Simulation summary

Q: What does r²SCAN+rVV10 give for Cs2WO4 in Cmcm?
A: The total magnetic moment per atom is 0.00 Bohr magnetons per atom.

Q: What does r²SCAN give for YZrTe2 in R-3m?
A: The total magnetic moment per atom is 0.00 Bohr magnetons per atom.

Q: What does r²SCAN+rVV10 give for RaIrCl6 in C2/c?
A: The total magnetic moment per atom is 0.00 Bohr magnetons per atom.

Q: What does r²SCAN give for Mn2MoO6 in Pbcn?
A: The total magnetic moment per atom is 0.89 Bohr magnetons per atom.

Q: What does r²SCAN+rVV10 give for Ag3PuCl8 in C2/m?
A: The total magnetic moment per atom is 0.25 Bohr magnetons per atom.

Task: estimate the r²SCAN result for FeZn in P4/mmm.
Answer: total magnetic moment per atom 1.26 Bohr magnetons per atom

Q: What does r²SCAN give for U4PdGa12 in Im-3m?
A: The total magnetic moment per atom is 0.00 Bohr magnetons per atom.

Q: What does BEEF-vdW give for EuF2 in Fm-3m?
A: The total magnetic moment per atom is 2.33 Bohr magnetons per atom.